When orthorhombic N2 Nb1 Ti1 Zr2 (No. 38) is calculated with hybrid DFT (HSE06), the electronic DOS in a window of about ±0.2 eV centered on the Fermi energy is 0.337 states/eV per atom.
We ran DFT-PBEsol on a (100) film of LaAuInGa2 (about 9 Å thick ({100} on the underlying tetragonal axes), with Al for the outermost Ga) and found that its electronic DOS in a window of about ±0.2 eV centered on the Fermi energy is 0.674 states/eV per atom.
When rhombohedral Ba1 Cd1 Ga1 Pd1 (No. 160) is calculated with optB86b-vdW, the electronic DOS in a window of about ±0.2 eV centered on the Fermi energy is 0.638 states/eV per atom and the Fermi velocity averaged over the Fermi surface is 4.607 10⁵ m/s.
When hexagonal Al3 Ca2 Ge1 (No. 187) is calculated with DFT (r2SCAN), the electronic DOS in a window of about ±0.2 eV centered on the Fermi energy is 0.424 states/eV per atom, the direction-averaged Drude plasma frequency is 3.792 eV, the ab-plane unscreened plasma frequency is 4.348 eV, the unscreened plasma frequency along c is 2.306 eV, the ρ × λ (directional average) is 20.03 10⁻¹⁶ Ω m² and the resistivity–mean free path product in the basal plane is 15.49 10⁻¹⁶ Ω m².
We ran DFT (LDA) on rhombohedral Co1 Nb2 Ni3 (No. 166) and found that its electronic DOS in a window of about ±0.2 eV centered on the Fermi energy is 1.514 states/eV per atom.
We ran revTPSS on tetragonal Mn4 Nb5 Ru1 (No. 123) and found that its electronic DOS in a window of about ±0.2 eV centered on the Fermi energy is 0.469 states/eV per atom.
When the (010) face of orthorhombic Pd2 Si2 Zr1 (No. 36) (11.2 Å film) is calculated with rev-vdW-DF2, the electronic DOS in a window of about ±0.2 eV centered on the Fermi energy is 0.497 states/eV per atom.
When tetragonal Ni2 Rh1 Sn1 (No. 123) is calculated with DFT (r2SCAN), the electronic DOS in a window of about ±0.2 eV centered on the Fermi energy is 0.577 states/eV per atom, the Fermi velocity averaged over the Fermi surface is 2.991 10⁵ m/s, the DOS spin polarization near EF is -35.71 % and the maximum atom-resolved spin moment is 0.491 μB.
We ran DFT (r2SCAN) on tetragonal Co2 Cu2 Mo1 Ta3 (No. 99) and found that its electronic DOS in a window of about ±0.2 eV centered on the Fermi energy is 0.532 states/eV per atom, its DOS spin polarization near EF is 17.21 %, its elastic modulus C11 is 324.0 GPa, its elastic modulus C12 is 127.8 GPa, its elastic modulus C13 is 174.9 GPa and its elastic modulus C33 is 325.3 GPa.
We ran DFT (r2SCAN) on tetragonal Mn1 Pt7 (No. 139) (+0.5% uniaxial strain along [110]) and found that its electronic DOS in a window of about ±0.2 eV centered on the Fermi energy is 0.974 states/eV per atom, its DOS spin polarization near EF is 16.25 %, its maximum atom-resolved spin moment is 4.071 μB, its elastic strain energy is 0.255 meV/atom and its σ_uniaxial (tensile > 0) is 1.177 GPa.
We ran LDA (VWN) on the (001) face of cubic chromium mononitride (6.1 Å film) (remark: not the ground state) and found that its electronic DOS in a window of about ±0.2 eV centered on the Fermi energy is 0.922 states/eV per atom, its DOS spin polarization near EF is 28.90 % and its maximum atom-resolved spin moment is 1.609 μB.
We ran LDA (VWN) on Au2CuAl (Cmmm) (on the lattice of Pd2CuAl) and found that its electronic DOS in a window of about ±0.2 eV centered on the Fermi energy is 0.254 states/eV per atom and its Fermi velocity averaged over the Fermi surface is 10.90 10⁵ m/s.
We ran HISS on tetragonal Hf2 In1 Zn1 (No. 123) and found that its electronic DOS in a window of about ±0.2 eV centered on the Fermi energy is 0.657 states/eV per atom.
When YPd5Al4 (P4/mmm) is calculated with LDA (VWN) (remark: doubtful), the electronic DOS in a window of about ±0.2 eV centered on the Fermi energy is 0.400 states/eV per atom.
We ran rev-vdW-DF2 on trigonal Hf3 S4 Se1 Te1 (No. 156) (-0.8% biaxial strain in the (0001) plane) and found that its electronic DOS in a window of about ±0.2 eV centered on the Fermi energy is 0.225 states/eV per atom, its elastic strain energy is 1.538 meV/atom and its mean biaxial stress (tension positive) is -1.233 GPa.
We ran HISS on Y5NiSe4 (I4/m) (+2.4% biaxial strain in the (001) plane) and found that its electronic DOS in a window of about ±0.2 eV centered on the Fermi energy is 0.581 states/eV per atom, its elastic strain energy is 12.68 meV/atom and its mean biaxial stress (tension positive) is 3.211 GPa.
We ran MS0 on Zr3Ir2Cu (P4/mmm) and found that its electronic DOS in a window of about ±0.2 eV centered on the Fermi energy is 0.659 states/eV per atom.
We ran DFT-PBEsol on tetragonal Ca1 Cu1 O2 (No. 123) and found that its electronic DOS in a window of about ±0.2 eV centered on the Fermi energy is 0.175 states/eV per atom and its Fermi velocity averaged over the Fermi surface is 6.709 10⁵ m/s.
We ran BEEF-vdW on Pt5Au3 (R-3m) (remark: doubtful) and found that its electronic DOS in a window of about ±0.2 eV centered on the Fermi energy is 0.932 states/eV per atom.
We ran AM05 on cubic Co1 F6 Rb2 (No. 225) (-3.6% uniaxial strain along [001]) and found that its electronic DOS in a window of about ±0.2 eV centered on the Fermi energy is 0.897 states/eV per atom, its DOS spin polarization near EF is -100 % and its maximum atom-resolved spin moment is 0.818 μB.
We ran DFT-PBEsol on CSi4 (I41/amd) and found that its electronic DOS in a window of about ±0.2 eV centered on the Fermi energy is 0.103 states/eV per atom, its G_VRH is 66.98 GPa, its isotropic Young's modulus in the Voigt–Reuss–Hill (VRH) scheme is 169.3 GPa, its elastic modulus C11 is 181.8 GPa, its elastic modulus C12 is 86.12 GPa and its elastic modulus C13 is 82.54 GPa.
When monoclinic Co3 Fe1 Ni1 (No. 11) (on the lattice of FeCo3Pt) is calculated with r2SCAN+rVV10, the electronic DOS in a window of about ±0.2 eV centered on the Fermi energy is 0.817 states/eV per atom, the DOS spin polarization near EF is -71.23 % and the maximum atom-resolved spin moment is 3.111 μB.
We ran LAK on LaNiO2 (P4/mmm) (at 15 GPa) and found that its electronic DOS in a window of about ±0.2 eV centered on the Fermi energy is 0.120 states/eV per atom, its DOS spin polarization near EF is 57.14 % and its maximum atom-resolved spin moment is 0.972 μB.
We ran DFT (LDA) on tetragonal Al1 Co1 Ni2 (No. 123) (on the lattice of CoNi2Ga) and found that its electronic DOS in a window of about ±0.2 eV centered on the Fermi energy is 1.122 states/eV per atom, its Fermi velocity averaged over the Fermi surface is 2.169 10⁵ m/s, its DOS spin polarization near EF is -46.50 %, its maximum atom-resolved spin moment is 0.997 μB, its spin-orbit-induced magnetic anisotropy energy (positive for an easy axis) is 0.096 meV/atom and its magnetocrystalline anisotropy energy density (positive for an easy axis) is 1.441 MJ/m³.